Calculated properties

Compound  Symmetry  System  Method  Result
LaMnAsO6  P312  lattice fixed to that of LaMnSbO6  PET-OMat-S (machine-learned potential)  wavenumber of the lowest-lying optical phonon at the Brillouin zone centre (negative if imaginary) 83.32 1/cm
Ti2WIn intermetallic  P4/mmm  -  HSE06  wavenumber of the lowest-lying optical phonon at the Brillouin zone centre (negative if imaginary) 120.8 1/cm
KAgPbF6 (potassium silver lead fluoride)  P312  -  r²SCAN  wavenumber of the lowest-lying optical phonon at the Brillouin zone centre (negative if imaginary) 18.77 1/cm; mean electronic dielectric constant ε_∞ 2.220; direction-averaged n(0) 1.490
Hg4ZnSeTe4  R3m  -  Stillinger-Weber (force field)  wavenumber of the lowest-lying optical phonon at the Brillouin zone centre (negative if imaginary) 22.32 1/cm
CuPN2  I-42d  -  r²SCAN  wavenumber of the lowest-lying optical phonon at the Brillouin zone centre (negative if imaginary) 121.0 1/cm; lattice thermal conductivity parallel to c (300 K) 17.90 W m⁻¹ K⁻¹
LaCoP (lanthanum cobalt phosphide)  I4_1md  lattice fixed to that of LaRhP  PBEsol  wavenumber of the lowest-lying optical phonon at the Brillouin zone centre (negative if imaginary) 73.63 1/cm
D019 Mn3Ge  -  under biaxial strain of +2.4% in the (0001) plane, other dimensions fixed  PBEsol  wavenumber of the lowest-lying optical phonon at the Brillouin zone centre (negative if imaginary) 116.1 1/cm
HfSe2 (hafnium(IV) selenide)  R-3m  external pressure of 2 GPa  r2SCAN+D3(BJ)  wavenumber of the lowest-lying optical phonon at the Brillouin zone centre (negative if imaginary) 108.2 1/cm